| Crystal | Space group | Theory | Result |
|---|---|---|---|
| CdCaKBr$_5$ | C2/c, #15 | r2SCAN + spin-orbit coupling | valence spin splitting 0.00 meV; valence spin splitting coefficient α 0.00 eV Å; conduction spin splitting 0.00 meV; conduction spin splitting coefficient α 0.00 eV Å |
| C10H12MoO2S4 | P-1 | r2SCAN + spin-orbit coupling | valence spin splitting 0.00 meV; valence spin splitting coefficient α 0.00 eV Å; conduction spin splitting 0.00 meV; conduction spin splitting coefficient α 0.00 eV Å |
| La(SO4)Cl | P21/c | r2SCAN + spin-orbit coupling | valence spin splitting 0.00 meV; valence spin splitting coefficient α 0.00 eV Å; conduction spin splitting 0.00 meV; conduction spin splitting coefficient α 0.00 eV Å |
| ordered Sn$_{0.5}$Ge$_{0.5}$F$_3$ | C2/m, #12 | r2SCAN + spin-orbit coupling | valence spin splitting 0.00 meV; valence spin splitting coefficient α 0.00 eV Å; conduction spin splitting 0.00 meV; conduction spin splitting coefficient α 0.00 eV Å |
| YRbCs$_2$Cl$_6$ | Pmmn, #59 | r2SCAN + spin-orbit coupling | valence spin splitting 0.00 meV; valence spin splitting coefficient α 0.00 eV Å; conduction spin splitting 0.00 meV; conduction spin splitting coefficient α 0.00 eV Å |
| ZrRb$_2$I$_4$Br$_2$ | I4/mmm, #139 | r2SCAN + spin-orbit coupling | valence spin splitting 0.00 meV; valence spin splitting coefficient α 0.00 eV Å; conduction spin splitting 0.00 meV; conduction spin splitting coefficient α 0.00 eV Å |
| C7H10FO7PS | P-1 | r2SCAN + spin-orbit coupling | valence spin splitting 0.00 meV; valence spin splitting coefficient α 0.00 eV Å; conduction spin splitting 0.00 meV; conduction spin splitting coefficient α 0.00 eV Å |
| C$_9$H$_7$BrCl$_3$N$_3$ | P2$_1$, #4 | r2SCAN + spin-orbit coupling | valence spin splitting 0.00 meV; conduction spin splitting 0.00 meV |
| Cs$_2$Pd$_3$P$_4$O$_{14}$ | Cmc2$_1$, #36 | r2SCAN + spin-orbit coupling | valence spin splitting 7 meV; valence spin splitting coefficient α 0.05 eV Å; conduction spin splitting 5 meV |
| BiSF | P6$_3$mc, #186 | r2SCAN + spin-orbit coupling | valence spin splitting 37 meV; conduction spin splitting 680 meV |
| HgP2H4 | Cc | r2SCAN + spin-orbit coupling | valence spin splitting 2 meV; conduction spin splitting 26 meV; conduction spin splitting coefficient α 0.17 eV Å |
| ZnMg$_{30}$CaO$_{32}$ | P4/mmm, #123 | r2SCAN + spin-orbit coupling | valence spin splitting 0.00 meV; valence spin splitting coefficient α 0.00 eV Å; conduction spin splitting 0.00 meV; conduction spin splitting coefficient α 0.00 eV Å |
| Na2ScCl5 | Cmcm | r2SCAN + spin-orbit coupling | valence spin splitting 0.00 meV; valence spin splitting coefficient α 0.00 eV Å; conduction spin splitting 0.00 meV; conduction spin splitting coefficient α 0.00 eV Å |
| Al$_2$AgRbCl$_8$ | P-3, #147 | r2SCAN + spin-orbit coupling | valence spin splitting 0.00 meV; valence spin splitting coefficient α 0.00 eV Å; conduction spin splitting 0.00 meV; conduction spin splitting coefficient α 0.00 eV Å |
| BaAs$_3$ | P2$_1$/c, #14 | r2SCAN + spin-orbit coupling | valence spin splitting 0.00 meV; valence spin splitting coefficient α 0.00 eV Å; conduction spin splitting 0.00 meV; conduction spin splitting coefficient α 0.00 eV Å |
| Cu2ZnSnSe2S2 | Fmm2 | r2SCAN + spin-orbit coupling | valence spin splitting 7 meV; valence spin splitting coefficient α 0.61 eV Å; conduction spin splitting 16 meV; conduction spin splitting coefficient α 1.0 eV Å |
| MoW$_2$Se$_2$S$_4$ | P3m1, #156 | r2SCAN + spin-orbit coupling | valence spin splitting 440 meV; conduction spin splitting 3 meV |
| NaAlC$_2$N$_4$ | Pbcn, #60 | r2SCAN + spin-orbit coupling | valence spin splitting 0.00 meV; valence spin splitting coefficient α 0.00 eV Å; conduction spin splitting 0.00 meV; conduction spin splitting coefficient α 0.00 eV Å |
| alpha-trilithium nitride | - | r2SCAN + spin-orbit coupling | valence spin splitting 0.00 meV; valence spin splitting coefficient α 0.00 eV Å; conduction spin splitting 0.00 meV; conduction spin splitting coefficient α 0.00 eV Å |
| C$_{12}$H$_{10}$I$_3$N$_2$Sb | P-1, #2 | r2SCAN + spin-orbit coupling | valence spin splitting 0.00 meV; valence spin splitting coefficient α 0.00 eV Å; conduction spin splitting 0.00 meV; conduction spin splitting coefficient α 0.00 eV Å |
| GeTa(PO4)3 | R3c | r2SCAN + spin-orbit coupling | valence spin splitting 0.00 meV; conduction spin splitting 0.00 meV |
| HfInF$_5$ | Immm, #71 | r2SCAN + spin-orbit coupling | valence spin splitting 0.00 meV; valence spin splitting coefficient α 0.00 eV Å; conduction spin splitting 0.00 meV; conduction spin splitting coefficient α 0.00 eV Å |
| RbYHgS3 | Cmcm | r2SCAN + spin-orbit coupling | valence spin splitting 0.00 meV; valence spin splitting coefficient α 0.00 eV Å; conduction spin splitting 0.00 meV; conduction spin splitting coefficient α 0.00 eV Å |
| AgAs3O8 | C2/m | r2SCAN + spin-orbit coupling | valence spin splitting 0.00 meV; valence spin splitting coefficient α 0.00 eV Å; conduction spin splitting 0.00 meV; conduction spin splitting coefficient α 0.00 eV Å |
| LiCa2AuN2 | P42/mnm | r2SCAN + spin-orbit coupling | valence spin splitting 0.00 meV; valence spin splitting coefficient α 0.00 eV Å; conduction spin splitting 0.00 meV; conduction spin splitting coefficient α 0.00 eV Å |
| PtBaBr$_4$ | I-4m2, #119 | r2SCAN + spin-orbit coupling | valence spin splitting 22 meV; valence spin splitting coefficient α 0.12 eV Å; conduction spin splitting 24 meV |
| PbAgNaF$_6$ | P4$_2$nm, #102 | r2SCAN + spin-orbit coupling | valence spin splitting 4 meV; conduction spin splitting 0.00 meV |
| Sn$_5$O$_6$ | P2$_1$/c, #14 | r2SCAN + spin-orbit coupling | valence spin splitting 0.00 meV; valence spin splitting coefficient α 0.00 eV Å; conduction spin splitting 0.00 meV; conduction spin splitting coefficient α 0.00 eV Å |
| V2CePbO8 | I-4m2, no. 119 | r2SCAN + spin-orbit coupling | valence spin splitting 2 meV; conduction spin splitting 0.00 meV |
| C12H13ClO4 | P-1 | r2SCAN + spin-orbit coupling | valence spin splitting 0.00 meV; valence spin splitting coefficient α 0.00 eV Å; conduction spin splitting 0.00 meV; conduction spin splitting coefficient α 0.00 eV Å |
| ZnSb$_2$O$_3$Cl$_2$ | Pnma, #62 | r2SCAN + spin-orbit coupling | valence spin splitting 0.00 meV; valence spin splitting coefficient α 0.00 eV Å; conduction spin splitting 0.00 meV; conduction spin splitting coefficient α 0.00 eV Å |
| C$_{14}$H$_{11}$LiO$_4$ | P-1, #2 | r2SCAN + spin-orbit coupling | valence spin splitting 0.00 meV; valence spin splitting coefficient α 0.00 eV Å; conduction spin splitting 0.00 meV; conduction spin splitting coefficient α 0.00 eV Å |